Computed values

When InLi4O8Rh3 (R-3m, #166) is calculated with r²SCAN, the enthalpy of formation is -1.5 eV/atom.

When SrMgPd (Pnma) is calculated with r²SCAN, the enthalpy of formation is -0.5 eV/atom.

We ran HSE06+D3 on B3Ca5FO9 (Cm, #8) and found that its enthalpy of formation is -3.2 eV/atom.

We ran r2SCAN+rVV10 on VTe2 (C2/m) and found that its enthalpy of formation is -0.4 eV/atom.

When AuSc5Se4 (I4/m) is calculated with r²SCAN, the enthalpy of formation is -1.6 eV/atom.

We ran r²SCAN on C3Ge3Sc2W4 (C2/c, #15) and found that its enthalpy of formation is -0.3 eV/atom.

We ran AM05 on As2La5SSc (Cm, #8) (remark: doubtful: it includes the strain energy of another functional's geometry) and found that its enthalpy of formation is -1.0 eV/atom.

We ran PET-MAD-S 1.6 (machine-learned potential) on C3Ge2Si5 (P3m1, #156) and found that its enthalpy of formation is 0.3 eV/atom.